Task: estimate the r2SCAN result for CdHgGe<sub>2</sub>O<sub>6</sub> (space group C2/c, monoclinic).
Answer: volume of the unit cell (40 atoms) 552.4 Å³

Task: estimate the PBEsol result for cubic HfO2 (space group Fm-3m).
Answer: cell volume 126.5 Å³ and number of formula units Z 4

Q: What does PET-OMat-S (machine-learned potential) give for Zn<sub>2</sub>MgSSe<sub>2</sub> (space group P-3m1, trigonal)?
A: The conventional cell volume (6 atoms) is 114.0 Å³ and the volume per atom is 19.01 Å³.

Task: estimate the r2SCAN result for Pd3Sn2Te2 (space group P21/c).
Answer: unit-cell volume 318.2 Å³ and number of formula units Z 2

Task: estimate the PBEsol result for Sc2InN3 (space group P-3m1).
Answer: unit cell volume 69.57 Å³ and number of formula units Z 1

Task: estimate the GFN1-xTB (tight binding) result for Ge<sub>5</sub>Si<sub>3</sub> (space group P3m1, trigonal).
Answer: unit cell volume 186.9 Å³ and number of formula units Z 1

Task: estimate the MACE-MPA-0 (machine-learned potential) result for HfGe2 (space group Cmcm).
Answer: unit cell volume 214.1 Å³ and number of formula units Z 4

Q: What does r2SCAN give for Fe2Co2Ge (space group R-3m)?
A: The cell volume (hexagonal axes, Z = 6) is 345.0 Å³.

Task: estimate the r2SCAN+rVV10 result for Sn<sub>2</sub>InCd<sub>4</sub>Li<sub>8</sub>SbTe<sub>16</sub> (space group P-4, tetragonal).
Answer: unit cell volume (Z = 1) 1046 Å³

Task: estimate the r2SCAN result for InGeS3 (space group P-31m).
Answer: cell volume (10 atoms) 236.8 Å³

Q: What does r2SCAN+rVV10 give for Sn<sub>16</sub>In<sub>31</sub>MoTe<sub>16</sub> (space group P2, monoclinic)?
A: The volume of the unit cell is 2279 Å³ and the number of atoms in the cell is 64.

Task: estimate the r2SCAN+rVV10 result for AlSb (aluminium antimonide) (space group P4<sub>2</sub>/mnm, tetragonal).
Answer: volume of the conventional unit cell 245.3 Å³ and number of formula units Z 4

Q: What does r2SCAN give for MnFeSn (space group Cmcm)?
A: The unit cell volume is 191.6 Å³ and the number of formula units Z is 4.

Q: What does GFN1-xTB (tight binding) give for SnGe (space group Imm2, orthorhombic)?
A: The conventional cell volume (12 atoms) is 340.2 Å³ and the volume per atom is 28.35 Å³.

Task: estimate the PET-OMat-S (machine-learned potential) result for Ca<sub>2</sub>PI (space group R-3m, rhombohedral).
Answer: unit cell volume (hexagonal axes, 12 atoms) 360.5 Å³ and volume per atom 30.04 Å³

Q: What does r2SCAN give for CoZr<sub>2</sub>As<sub>4</sub> (space group P-4m2, tetragonal)?
A: The unit cell volume (7 atoms) is 125.6 Å³.

Task: estimate the CHGNet 0.3.0 (machine-learned potential) result for Na<sub>2</sub>UO<sub>4</sub> (sodium monouranate) (space group I4/mmm, tetragonal).
Answer: unit cell volume 223.1 Å³ and number of atoms in the cell 14

Task: estimate the MACE-MPA-0 (machine-learned potential) result for IrTaO<sub>4</sub> (space group C2/m, monoclinic).
Answer: cell volume (24 atoms) 325.9 Å³ and volume per atom 13.58 Å³

Q: What does PBEsol give for MgCdSe2 (space group P-4m2)?
A: The cell volume is 108.2 Å³ and the number of formula units Z is 1.

Q: What does r2SCAN give for GaSiCN (space group P3m1, trigonal)?
A: The unit-cell volume (Z = 1) is 43.08 Å³ and the volume per atom is 10.77 Å³.

Q: What does PET-OMAD-S (machine-learned potential) give for TaNbN2 (space group P3m1)?
A: The unit cell volume is 102.4 Å³ and the number of formula units Z is 2.

Q: What does LDA+SOC give for InCl (indium monochloride) (space group Cmcm, orthorhombic)?
A: The conventional cell volume is 207.2 Å³ and the number of formula units Z is 4.

Q: What does r2SCAN+rVV10 give for Cs<sub>6</sub>Po<sub>2</sub>O (space group P-3m1, trigonal)?
A: The volume of the conventional unit cell (Z = 1) is 386.6 Å³.

Q: What does HSE06 give for CoIrNb<sub>2</sub> (space group R-3m, rhombohedral) (remark: doubtful: the cell isn't fully relaxed)?
A: The cell volume V (hexagonal axes) is 188.0 Å³ and the number of atoms in the cell is 12.